Q: What does r2SCAN give for potassium sodium iron hydride (KNa2FeH6) [P-1, no. 2]?
A: The distance to the next valence band of its spin is 0.04 eV.

Task: estimate the r2SCAN result for gallium rhodium tantalum oxide (GaRhTaO6) [P42nm, no. 102].
Answer: distance to the next valence band of its spin 0.00 eV

Q: What does r2SCAN+U give for manganese indium gallium oxide (MnInGaO4) [Imma, no. 74]?
A: The distance to the next valence band of its spin is 0.00 eV.

Q: What does r2SCAN+U give for nickel cobalt oxide (NiCoO3) [P-1, no. 2]?
A: The distance to the next valence band of its spin is 0.10 eV.

Task: estimate the r2SCAN+U result for cesium molybdenum fluoride (Cs3MoF7) [P4/mbm, no. 127].
Answer: distance to the next valence band of its spin 0.00 eV and distance to the valence top of the other spin 0.86 eV

Q: What does r2SCAN+U give for ZnCoSi2O6 [C2/c]?
A: The distance to the next valence band of its spin is 0.04 eV.

Task: estimate the r2SCAN+U result for MnTi3V2(PO4)6 [R3, no. 146].
Answer: distance to the next valence band of its spin 0.00 eV and distance to the valence top of the other spin 0.34 eV

Task: estimate the r2SCAN result for rubidium actinium copper oxide (RbAcCuO3) [C2/m, no. 12].
Answer: distance to the next valence band of its spin 0.00 eV